Calculated properties

1. Be2MgSeS2 (No. 9): PBEsol maximum phonon frequency at Γ (simulation cell) 560.8 1/cm, enthalpy of mixing ΔH_mix from the Cc end members MgBe2Se3 and MgBe2S3 3.427 meV per atom
2. HgCd2SnSe4 (No. 82): PET-MAD-S 1.6 (machine-learned potential) maximum phonon frequency at Γ (simulation cell) 172.4 1/cm, enthalpy of mixing ΔH_mix from the I-42m end members SnHg3Se4 and SnCd3Se4 1.183 meV per atom
3. Ga2GeSe (No. 122): HSEsol+SOC maximum phonon frequency at Γ (simulation cell) 303.9 1/cm
4. PtHfS3Se (No. 156): r2SCAN+D3(BJ) maximum phonon frequency at Γ (simulation cell) 339.7 1/cm
5. Te2AsPI2 (No. 6): r2SCAN+D3(BJ) maximum phonon frequency at Γ (simulation cell) 279.8 1/cm, enthalpy of mixing ΔH_mix from the P3m1 end members TeAsI and TePI -0.384 meV per atom
6. PbInSb (No. 156): AM05 maximum phonon frequency at Γ (simulation cell) 128.3 1/cm
7. scheelite WSrO4 (No. 88): r2SCAN maximum phonon frequency at Γ (simulation cell) 933.1 1/cm
8. Sn2Si (No. 12): PET-MAD-S 1.6 (machine-learned potential) maximum phonon frequency at Γ (simulation cell) 394.8 1/cm
9. Mo3W (Pm-3n): PET-OMat-S (machine-learned potential) maximum phonon frequency at Γ (simulation cell) 256.1 1/cm
10. In4NSbAs2 (No. 25): r2SCAN maximum phonon frequency at Γ (simulation cell) 483.6 1/cm, enthalpy of mixing ΔH_mix from the Pmm2 end members In4NSb3 and In4NAs3 -1.926 meV per atom
11. PdNiRu2P2 (No. 115): PBEsol maximum phonon frequency at Γ (simulation cell) 457.9 1/cm, enthalpy of mixing ΔH_mix from the F-43m end members RuPdP and RuNiP 17.23 meV per atom
12. AlGe3C3N (Pm): HSE06 maximum phonon frequency at Γ (simulation cell) 803.7 1/cm
13. Pb6S2TeSe3 (Amm2): PET-MAD-S 1.6 (machine-learned potential) maximum phonon frequency at Γ (simulation cell) 176.9 1/cm
14. Sn4Au4LaSr (No. 99), superlattice with 1/1 periodicity: PET-MAD-S 1.6 (machine-learned potential) maximum phonon frequency at Γ (simulation cell) 189.4 1/cm
15. NaK3S4O10 (No. 6): MACE-MPA-0 (machine-learned potential) (remark: doubtful: it relaxed to a cell whose proportions differ from the given one's by over 8%) maximum phonon frequency at Γ (simulation cell) 1108 1/cm, enthalpy of mixing ΔH_mix from the P21/m end members K2S2O5 and Na2S2O5 2.898 meV per atom
16. Ta5Zr (No. 10): SevenNet-l3i5 (machine-learned potential) maximum phonon frequency at Γ (simulation cell) 187.5 1/cm
17. Sc2GaCu3O6 (C2/m): r2SCAN maximum phonon frequency at Γ (simulation cell) 704.6 1/cm, enthalpy of mixing ΔH_mix from the R-3m end members ScCuO2 and GaCuO2 27.24 meV per atom
18. FeAgNaBr4 (No. 10): HSE06 maximum phonon frequency at Γ (simulation cell) 193.0 1/cm, largest local spin magnetic moment μ_spin 3.709 Bohr magnetons, enthalpy of mixing ΔH_mix from the Cmmm end members Ag2FeBr4 and Na2FeBr4 3.028 meV per atom
19. K2SiF2Br2Cl2 (No. 69): PET-MAD-S 1.6 (machine-learned potential) maximum phonon frequency at Γ (simulation cell) 875.4 1/cm
20. CsIS2O (No. 8): PBEsol maximum phonon frequency at Γ (simulation cell) 727.0 1/cm, enthalpy of mixing ΔH_mix from the R3m end members CsIO3 and CsIS3 57.58 meV per atom
21. Nb2Ni (C2/m): PBEsol (remark: doubtful: the cells may differ in a second way, such as a distortion that only some of them made, so their differences needn't come from the stated change) maximum phonon frequency at Γ (simulation cell) 262.4 1/cm
22. WIn3O3F3 (No. 146): PET-OMat-S (machine-learned potential) maximum phonon frequency at Γ (simulation cell) 815.6 1/cm
23. TiNiO3 (No. 155), R32 chemical order, 88% hetero-pairs: PET-OMat-S (machine-learned potential) (remark: not the ground state) maximum phonon frequency at Γ (simulation cell) 758.2 1/cm, energy per atom referenced to the R-3-ordered phase with 25% unlike pairs 52.62 meV per atom
24. C16 Zr2Fe: PET-OMat-S (machine-learned potential) maximum phonon frequency at Γ (simulation cell) 227.0 1/cm